DFT results

Formula & Symmetry & Method & Conventional cell volume [Å³] & Number of atoms in the cell \\
\hline
tetragonal TiHfC₂ & P4/mmm & DFT-PBEsol & 44.64 & 4 \\